{"compound": "KOsF6", "space_group": "R-3", "method": "r2SCAN and HSE06", "electronic permittivity": 2.25, "ionic permittivity": 3.33, "refractive index": 1.50, "birefringence": 0.023, "reflectance below the gap": 0.040, "electronic polarisability [Å³ per formula unit]": 8.24}
{"compound": "CaLaMo2O8", "space_group": "#82", "method": "HSE06", "electronic permittivity": 4.20, "refractive index": 2.05, "birefringence": 0.022, "reflectance below the gap": 0.118, "electronic polarisability [Å³ per formula unit]": 20.2}
{"compound": "orthorhombic SiAs2", "space_group": "Pbam", "method": "HSE06", "electronic permittivity": 9.96, "refractive index": 3.16, "birefringence": 0.471, "reflectance below the gap": 0.269, "electronic polarisability [Å³ per formula unit]": 12.5}
{"compound": "BaIn(BF4)F2", "space_group": "#1", "method": "HSE06", "electronic permittivity": 2.50, "refractive index": 1.58, "birefringence": 0.026, "reflectance below the gap": 0.051, "electronic polarisability [Å³ per formula unit]": 11.5}
{"compound": "sodium tetrafluoroaurate (NaAuF4)", "space_group": "#140", "method": "r²SCAN", "electronic permittivity": 2.48, "ionic permittivity": 2.41, "refractive index": 1.57, "birefringence": 0.046, "reflectance below the gap": 0.050, "electronic polarisability [Å³ per formula unit]": 6.48}
{"compound": "Na4Ca(CN2)3", "space_group": "#229", "method": "r²SCAN", "electronic permittivity": 3.02, "lowest optical vibration [cm⁻¹]": 108, "highest vibration at Γ, with the longitudinal shift [cm⁻¹]": 2128, "polar coupling factor 1/ε∞ − 1/ε0": 0.212}
{"compound": "PdPtTeO6", "space_group": "P-31c", "method": "HSE06", "electronic permittivity": 5.74, "refractive index": 2.40, "birefringence": 0.260, "reflectance below the gap": 0.169, "electronic polarisability [Å³ per formula unit]": 15.7}
{"compound": "CaLu2O4", "space_group": "#63", "method": "r²SCAN", "electronic permittivity": 3.96, "ionic permittivity": 16.5, "refractive index": 1.99, "birefringence": 0.100, "reflectance below the gap": 0.109, "electronic polarisability [Å³ per formula unit]": 11.0}
{"compound": "Mg3MoN4", "space_group": "#12", "method": "HSE06", "electronic permittivity": 5.08, "refractive index": 2.25, "birefringence": 0.084, "reflectance below the gap": 0.148, "electronic polarisability [Å³ per formula unit]": 13.4}
{"compound": "MgGa2GeN4", "space_group": "#121", "method": "HSE06", "electronic permittivity": 4.89, "refractive index": 2.21, "birefringence": 0.028, "reflectance below the gap": 0.142, "electronic polarisability [Å³ per formula unit]": 12.4}
{"compound": "indium sulfide (In2S3)", "space_group": "#169", "method": "r2SCAN and r2SCAN+rVV10", "electronic permittivity": 5.50, "ionic permittivity": 4.58, "refractive index": 2.35, "birefringence": 0.012, "reflectance below the gap": 0.162, "electronic polarisability [Å³ per formula unit]": 18.4, "measured": "In2S3 (I41/amd): electronic permittivity = 6.5; In2S3 (γ, P-3m1): refractive index = 3.06 (300 K, As-doped)"}
{"compound": "huntite-type terbium iron borate", "method": "r2SCAN+U and HSE06", "electronic permittivity": 3.85, "ionic permittivity": 11.6, "refractive index": 1.96, "birefringence": 0.080, "reflectance below the gap": 0.105, "electronic polarisability [Å³ per formula unit]": 23.2}
{"compound": "yttrium hexacyanocobaltate (YCo(CN)6)", "space_group": "#194", "method": "r²SCAN", "electronic permittivity": 2.36, "ionic permittivity": 0.94, "refractive index": 1.54, "birefringence": 0.043, "reflectance below the gap": 0.045, "electronic polarisability [Å³ per formula unit]": 23.0}
{"compound": "pyrochlore lanthanum zirconate", "method": "r²SCAN", "electronic permittivity": 4.46, "ionic permittivity": 25.7, "refractive index": 2.11, "birefringence": 0.000, "reflectance below the gap": 0.128, "electronic polarisability [Å³ per formula unit]": 20.2}
{"compound": "Mg3Si2O5(OH)4", "space_group": "#157", "method": "r2SCAN and r2SCAN+rVV10", "electronic permittivity": 2.45, "ionic permittivity": 2.86, "refractive index": 1.57, "birefringence": 0.006, "reflectance below the gap": 0.049, "electronic polarisability [Å³ per formula unit]": 13.7, "measured": "size of the birefringence = 0.008 (lizardite, at 589 nm); Mg3Si2O5(OH)4 (serpentine): refractive index = 1.54 (at 589 nm, mean index, fibrous or scaly aggregate)"}
{"compound": "Ba2GeF8", "space_group": "#12", "method": "HSE06", "electronic permittivity": 2.23, "refractive index": 1.49, "birefringence": 0.027, "reflectance below the gap": 0.039, "electronic polarisability [Å³ per formula unit]": 11.6}